First-principles data

crystal & symmetry & method & result \\
\hline
monoclinic Ba₂BiTaO₆ & C2/m & MACE-MPA-0+D3(BJ) (machine-learned potential) & unit cell volume (20 atoms) 320.6 Å³ \\
trigonal Ga₂AlN₃ & P3m1 & DFT (r2SCAN) & conventional cell volume (6 atoms) 66.56 Å³; volume per atom 11.09 Å³ \\
hexagonal Cu₃Zn & P6₃/mmc & DFT-PBEsol & volume of the conventional unit cell (Z = 2) 94.07 Å³; volume per atom 11.76 Å³ \\
tetragonal Ti₃Ni₄Sb₄ & I4̄2m & DFT (r2SCAN) & unit cell volume 401.5 Å³; number of formula units Z 2 \\